H6 Mn1 O16 S4 (P2₁/c) by r2SCAN+U+rVV10 → phonon contribution to the entropy (T = 50 K) 51 J/(mol K), phonon contribution to the entropy (T = 100 K) 140 J/(mol K), phonon contribution to the entropy (T = 200 K) 292 J/(mol K), phonon contribution to the entropy (T = 298 K) 416 J/(mol K), phonon contribution to the entropy (T = 600 K) 721 J/(mol K), phonon contribution to the entropy (T = 1000 K) 1002 J/(mol K)
BaCa(CO3)2 (P321) by r2SCAN meta-GGA → phonon contribution to the entropy (T = 50 K) 16 J/(mol K), phonon contribution to the entropy (T = 100 K) 58 J/(mol K), phonon contribution to the entropy (T = 200 K) 137 J/(mol K), phonon contribution to the entropy (T = 298 K) 197 J/(mol K), phonon contribution to the entropy (T = 600 K) 327 J/(mol K), phonon contribution to the entropy (T = 1000 K) 440 J/(mol K)
NH₄VO(PO₄)·H₂O (P2₁) by r2SCAN+U+rVV10 → phonon contribution to the entropy (T = 100 K) 45 J/(mol K), phonon contribution to the entropy (T = 200 K) 120 J/(mol K), phonon contribution to the entropy (T = 298 K) 186 J/(mol K), phonon contribution to the entropy (T = 600 K) 344 J/(mol K), phonon contribution to the entropy (T = 1000 K) 488 J/(mol K)
Cs2 Mo3 O10 (C2/c) by r2SCAN meta-GGA → phonon contribution to the entropy (T = 50 K) 75 J/(mol K), phonon contribution to the entropy (T = 100 K) 164 J/(mol K), phonon contribution to the entropy (T = 200 K) 303 J/(mol K), phonon contribution to the entropy (T = 298 K) 408 J/(mol K), phonon contribution to the entropy (T = 600 K) 628 J/(mol K), phonon contribution to the entropy (T = 1000 K) 808 J/(mol K)
B2 Ba2 Mg1 O6 (R3̄m) by r2SCAN meta-GGA → phonon contribution to the entropy (T = 50 K) 18 J/(mol K), phonon contribution to the entropy (T = 100 K) 60 J/(mol K), phonon contribution to the entropy (T = 200 K) 145 J/(mol K), phonon contribution to the entropy (T = 298 K) 213 J/(mol K), phonon contribution to the entropy (T = 600 K) 364 J/(mol K), phonon contribution to the entropy (T = 1000 K) 493 J/(mol K)
Bi1 O3 Sb1 (Pnnm) by r2SCAN+rVV10 → phonon contribution to the entropy (T = 50 K) 20.5 J/(mol K), phonon contribution to the entropy (T = 100 K) 51.0 J/(mol K), phonon contribution to the entropy (T = 200 K) 101.0 J/(mol K), phonon contribution to the entropy (T = 298 K) 139.0 J/(mol K), phonon contribution to the entropy (T = 600 K) 216.5 J/(mol K), phonon contribution to the entropy (T = 1000 K) 278.0 J/(mol K)
Ba2 O7 Si2 Zn1 (C2/c) by r2SCAN meta-GGA → phonon contribution to the entropy (T = 50 K) 23 J/(mol K), phonon contribution to the entropy (T = 100 K) 76 J/(mol K), phonon contribution to the entropy (T = 200 K) 173 J/(mol K), phonon contribution to the entropy (T = 298 K) 252 J/(mol K), phonon contribution to the entropy (T = 600 K) 422 J/(mol K), phonon contribution to the entropy (T = 1000 K) 565 J/(mol K)
Cs1 O2 Tl1 (R3̄m) by r2SCAN meta-GGA → phonon contribution to the entropy (T = 50 K) 19.6 J/(mol K), phonon contribution to the entropy (T = 100 K) 50.4 J/(mol K), phonon contribution to the entropy (T = 200 K) 99.2 J/(mol K), phonon contribution to the entropy (T = 298 K) 133.6 J/(mol K), phonon contribution to the entropy (T = 600 K) 200.0 J/(mol K), phonon contribution to the entropy (T = 1000 K) 250.0 J/(mol K)
SrMg (Pm-3m) by r2SCAN meta-GGA → phonon contribution to the entropy (T = 50 K) 14.4 J/(mol K), phonon contribution to the entropy (T = 100 K) 37.2 J/(mol K), phonon contribution to the entropy (T = 200 K) 67.8 J/(mol K), phonon contribution to the entropy (T = 298 K) 87.0 J/(mol K), phonon contribution to the entropy (T = 600 K) 121.4 J/(mol K), phonon contribution to the entropy (T = 1000 K) 146.8 J/(mol K)
Ca2 Mo1 O6 Sn1 (P2₁/c) by r2SCAN meta-GGA → phonon contribution to the entropy (T = 50 K) 8 J/(mol K), phonon contribution to the entropy (T = 100 K) 41 J/(mol K), phonon contribution to the entropy (T = 200 K) 124 J/(mol K), phonon contribution to the entropy (T = 298 K) 195 J/(mol K), phonon contribution to the entropy (T = 600 K) 348 J/(mol K), phonon contribution to the entropy (T = 1000 K) 470 J/(mol K)
Sc3InS6 (R3) by r2SCAN meta-GGA → phonon contribution to the entropy (T = 50 K) 22 J/(mol K), phonon contribution to the entropy (T = 100 K) 81 J/(mol K), phonon contribution to the entropy (T = 200 K) 198 J/(mol K), phonon contribution to the entropy (T = 298 K) 284 J/(mol K), phonon contribution to the entropy (T = 600 K) 449 J/(mol K), phonon contribution to the entropy (T = 1000 K) 575 J/(mol K)
double perovskite Ca₂MgTeO₆ by r2SCAN meta-GGA → phonon contribution to the entropy (T = 50 K) 7 J/(mol K), phonon contribution to the entropy (T = 100 K) 36 J/(mol K), phonon contribution to the entropy (T = 200 K) 111 J/(mol K), phonon contribution to the entropy (T = 298 K) 178 J/(mol K), phonon contribution to the entropy (T = 600 K) 327 J/(mol K), phonon contribution to the entropy (T = 1000 K) 449 J/(mol K)
β-TiBr₃ by r2SCAN+U+rVV10 → phonon contribution to the entropy (T = 50 K) 28.8 J/(mol K), phonon contribution to the entropy (T = 100 K) 68.8 J/(mol K), phonon contribution to the entropy (T = 200 K) 125.6 J/(mol K), phonon contribution to the entropy (T = 298 K) 162.8 J/(mol K), phonon contribution to the entropy (T = 600 K) 230.8 J/(mol K), phonon contribution to the entropy (T = 1000 K) 281.6 J/(mol K); vs lab value: TiBr3 (phase not stated): standard entropy = 176.56 J/(mol K) (298 K)
B2 Mn1 O6 Sr2 (C2/m) by r2SCAN+U → phonon contribution to the entropy (T = 50 K) 13 J/(mol K), phonon contribution to the entropy (T = 100 K) 56 J/(mol K), phonon contribution to the entropy (T = 200 K) 143 J/(mol K), phonon contribution to the entropy (T = 298 K) 212 J/(mol K), phonon contribution to the entropy (T = 600 K) 363 J/(mol K), phonon contribution to the entropy (T = 1000 K) 492 J/(mol K)
O6 Rh1 Sr3 Y1 (R3̄c) by r2SCAN meta-GGA → phonon contribution to the entropy (T = 50 K) 14 J/(mol K), phonon contribution to the entropy (T = 100 K) 63 J/(mol K), phonon contribution to the entropy (T = 200 K) 165 J/(mol K), phonon contribution to the entropy (T = 298 K) 249 J/(mol K), phonon contribution to the entropy (T = 600 K) 422 J/(mol K), phonon contribution to the entropy (T = 1000 K) 558 J/(mol K)
LuNiO₃ perovskite (P2₁/c) by r2SCAN+U → phonon contribution to the entropy (T = 50 K) 6.0 J/(mol K), phonon contribution to the entropy (T = 100 K) 23.0 J/(mol K), phonon contribution to the entropy (T = 200 K) 61.5 J/(mol K), phonon contribution to the entropy (T = 298 K) 96.5 J/(mol K), phonon contribution to the entropy (T = 600 K) 172.0 J/(mol K), phonon contribution to the entropy (T = 1000 K) 233.0 J/(mol K)
As4 Hf2 Ni2 Rh2 Ti1 (Pm) by r2SCAN meta-GGA → phonon contribution to the entropy (T = 50 K) 32 J/(mol K), phonon contribution to the entropy (T = 100 K) 118 J/(mol K), phonon contribution to the entropy (T = 200 K) 264 J/(mol K), phonon contribution to the entropy (T = 298 K) 363 J/(mol K), phonon contribution to the entropy (T = 600 K) 549 J/(mol K), phonon contribution to the entropy (T = 1000 K) 688 J/(mol K)
Mg3 Mn2 O8 (Cmce) by r2SCAN+U → phonon contribution to the entropy (T = 50 K) 6 J/(mol K), phonon contribution to the entropy (T = 100 K) 36 J/(mol K), phonon contribution to the entropy (T = 200 K) 126 J/(mol K), phonon contribution to the entropy (T = 298 K) 209 J/(mol K), phonon contribution to the entropy (T = 600 K) 398 J/(mol K), phonon contribution to the entropy (T = 1000 K) 554 J/(mol K)
AgCu2NbSe4 (P-42m) by r2SCAN+rVV10 → phonon contribution to the entropy (T = 50 K) 44.0 J/(mol K), phonon contribution to the entropy (T = 100 K) 113.6 J/(mol K), phonon contribution to the entropy (T = 200 K) 222.4 J/(mol K), phonon contribution to the entropy (T = 298 K) 296.0 J/(mol K), phonon contribution to the entropy (T = 600 K) 431.2 J/(mol K), phonon contribution to the entropy (T = 1000 K) 532.0 J/(mol K)
WSb2O6 (P21) by r2SCAN meta-GGA → phonon contribution to the entropy (T = 50 K) 19.8 J/(mol K), phonon contribution to the entropy (T = 100 K) 59.4 J/(mol K), phonon contribution to the entropy (T = 200 K) 136.8 J/(mol K), phonon contribution to the entropy (T = 298 K) 199.8 J/(mol K), phonon contribution to the entropy (T = 600 K) 333.9 J/(mol K), phonon contribution to the entropy (T = 1000 K) 443.7 J/(mol K)
K1 O2 Sc1 (R3̄m) by r2SCAN meta-GGA → phonon contribution to the entropy (T = 50 K) 3.2 J/(mol K), phonon contribution to the entropy (T = 100 K) 16.8 J/(mol K), phonon contribution to the entropy (T = 200 K) 52.0 J/(mol K), phonon contribution to the entropy (T = 298 K) 82.0 J/(mol K), phonon contribution to the entropy (T = 600 K) 144.8 J/(mol K), phonon contribution to the entropy (T = 1000 K) 194.0 J/(mol K)
Cl7 Ga2 K1 (Pna2₁) by r2SCAN+rVV10 → phonon contribution to the entropy (T = 50 K) 71 J/(mol K), phonon contribution to the entropy (T = 100 K) 164 J/(mol K), phonon contribution to the entropy (T = 200 K) 296 J/(mol K), phonon contribution to the entropy (T = 298 K) 385 J/(mol K), phonon contribution to the entropy (T = 600 K) 552 J/(mol K), phonon contribution to the entropy (T = 1000 K) 678 J/(mol K)
Cs3 Ga1 Se3 (P2₁/c) by r2SCAN+rVV10 → phonon contribution to the entropy (T = 50 K) 84.0 J/(mol K), phonon contribution to the entropy (T = 100 K) 170.1 J/(mol K), phonon contribution to the entropy (T = 200 K) 278.6 J/(mol K), phonon contribution to the entropy (T = 298 K) 345.1 J/(mol K), phonon contribution to the entropy (T = 600 K) 465.5 J/(mol K), phonon contribution to the entropy (T = 1000 K) 554.4 J/(mol K)
Cu2GeS3 (Imm2) by r2SCAN meta-GGA → phonon contribution to the entropy (T = 50 K) 20.4 J/(mol K), phonon contribution to the entropy (T = 100 K) 60.6 J/(mol K), phonon contribution to the entropy (T = 200 K) 131.4 J/(mol K), phonon contribution to the entropy (T = 298 K) 183.0 J/(mol K), phonon contribution to the entropy (T = 600 K) 282.6 J/(mol K), phonon contribution to the entropy (T = 1000 K) 357.6 J/(mol K); vs lab value: Cu2GeS3 (Cc): standard entropy = 189 J/(mol K) (298 K, EMF)
Bi1 Hf1 Rh1 (F4̄3m) by r2SCAN meta-GGA → phonon contribution to the entropy (T = 50 K) 13.5 J/(mol K), phonon contribution to the entropy (T = 100 K) 42.9 J/(mol K), phonon contribution to the entropy (T = 200 K) 86.7 J/(mol K), phonon contribution to the entropy (T = 298 K) 114.9 J/(mol K), phonon contribution to the entropy (T = 600 K) 165.9 J/(mol K), phonon contribution to the entropy (T = 1000 K) 204.0 J/(mol K)
MoSiP3O11 (R-3c) by r2SCAN+U → phonon contribution to the entropy (T = 50 K) 16 J/(mol K), phonon contribution to the entropy (T = 100 K) 58 J/(mol K), phonon contribution to the entropy (T = 200 K) 150 J/(mol K), phonon contribution to the entropy (T = 298 K) 235 J/(mol K), phonon contribution to the entropy (T = 600 K) 440 J/(mol K), phonon contribution to the entropy (T = 1000 K) 621 J/(mol K)
TbGa3 (P63/mmc) by r2SCAN meta-GGA → phonon contribution to the entropy (T = 50 K) 17.6 J/(mol K), phonon contribution to the entropy (T = 100 K) 57.2 J/(mol K), phonon contribution to the entropy (T = 200 K) 115.6 J/(mol K), phonon contribution to the entropy (T = 298 K) 153.6 J/(mol K), phonon contribution to the entropy (T = 600 K) 222.0 J/(mol K), phonon contribution to the entropy (T = 1000 K) 272.4 J/(mol K)
Pb3O4 (P42/mbc) by r2SCAN meta-GGA → phonon contribution to the entropy (T = 50 K) 37.1 J/(mol K), phonon contribution to the entropy (T = 100 K) 84.0 J/(mol K), phonon contribution to the entropy (T = 200 K) 158.2 J/(mol K), phonon contribution to the entropy (T = 298 K) 214.2 J/(mol K), phonon contribution to the entropy (T = 600 K) 325.5 J/(mol K), phonon contribution to the entropy (T = 1000 K) 412.3 J/(mol K); vs lab value: standard entropy = 211 J/(mol K) (tetragonal)
F7 Rh1 Sr2 (P2₁/c) by r2SCAN meta-GGA → phonon contribution to the entropy (T = 50 K) 24 J/(mol K), phonon contribution to the entropy (T = 100 K) 79 J/(mol K), phonon contribution to the entropy (T = 200 K) 183 J/(mol K), phonon contribution to the entropy (T = 298 K) 263 J/(mol K), phonon contribution to the entropy (T = 600 K) 423 J/(mol K), phonon contribution to the entropy (T = 1000 K) 547 J/(mol K)
F4 Mo1 Na2 O2 (P2₁/c) by r2SCAN meta-GGA → phonon contribution to the entropy (T = 50 K) 21.6 J/(mol K), phonon contribution to the entropy (T = 100 K) 67.5 J/(mol K), phonon contribution to the entropy (T = 200 K) 156.6 J/(mol K), phonon contribution to the entropy (T = 298 K) 225.0 J/(mol K), phonon contribution to the entropy (T = 600 K) 364.5 J/(mol K), phonon contribution to the entropy (T = 1000 K) 474.3 J/(mol K)
Hf6 N1 (P3̄1m) by r2SCAN meta-GGA → phonon contribution to the entropy (T = 50 K) 29.4 J/(mol K), phonon contribution to the entropy (T = 100 K) 95.2 J/(mol K), phonon contribution to the entropy (T = 200 K) 189.0 J/(mol K), phonon contribution to the entropy (T = 298 K) 251.3 J/(mol K), phonon contribution to the entropy (T = 600 K) 368.2 J/(mol K), phonon contribution to the entropy (T = 1000 K) 456.4 J/(mol K)
Au2 Sr1 (Imma) by r2SCAN meta-GGA → phonon contribution to the entropy (T = 50 K) 35.7 J/(mol K), phonon contribution to the entropy (T = 100 K) 75.9 J/(mol K), phonon contribution to the entropy (T = 200 K) 124.2 J/(mol K), phonon contribution to the entropy (T = 298 K) 153.6 J/(mol K), phonon contribution to the entropy (T = 600 K) 205.5 J/(mol K), phonon contribution to the entropy (T = 1000 K) 243.6 J/(mol K)